Simulation summary

## CaIr4In2Ge4 (space group I-42m)
r2SCAN results
energy above the convex hull: 0.0 meV per atom
E_coh: 5.16 eV atom⁻¹
mass per unit volume: 10.58 g cm⁻³
energy of formation including the spin-orbit interaction: -0.513 eV atom⁻¹

## KCuSbBr6 (space group C2)
r²SCAN+U+rVV10 results
energy above the convex hull: 61 meV per atom
mass per unit volume: 3.97 g cm⁻³
energy of formation including the spin-orbit interaction: -0.838 eV atom⁻¹

## CsKCuCl4 (space group P2_1/m)
r²SCAN+rVV10 results
energy above the convex hull: 33 meV per atom
E_coh: 3.26 eV atom⁻¹
mass per unit volume: 3.12 g cm⁻³

## KPbTbBr6 (space group P-31c)
r²SCAN+rVV10 results
remark: 4f levels left out
energy above the convex hull: 31 meV per atom
mass per unit volume: 4.45 g cm⁻³
energy of formation including the spin-orbit interaction: -1.706 eV atom⁻¹

## BaPtCl6 (space group R-3m)
r²SCAN+rVV10 results
energy above the convex hull: 38 meV per atom
E_coh: 3.59 eV atom⁻¹
mass per unit volume: 4.48 g cm⁻³
energy of formation including the spin-orbit interaction: -1.571 eV atom⁻¹
observed: BaPtCl6 (phase not stated): formation enthalpy -1180 kJ/mol, or -1.529 eV/atom (single crystal, 298 K)

## AgMg4(AsO4)3 (space group I-42d)
r2SCAN results
energy above the convex hull: 0.0 meV per atom
E_coh: 4.67 eV atom⁻¹
mass per unit volume: 4.57 g cm⁻³

## Na2HgIn2Cl6 (space group C2/m)
r²SCAN+rVV10 results
energy above the convex hull: 84 meV per atom
E_coh: 2.89 eV atom⁻¹
mass per unit volume: 3.57 g cm⁻³
energy of formation including the spin-orbit interaction: -1.410 eV atom⁻¹

## TeBrO3F5 (space group P2_1/c)
r²SCAN+rVV10 results
energy above the convex hull: 131 meV per atom
E_coh: 2.95 eV atom⁻¹
mass per unit volume: 4.01 g cm⁻³
energy of formation including the spin-orbit interaction: -1.243 eV atom⁻¹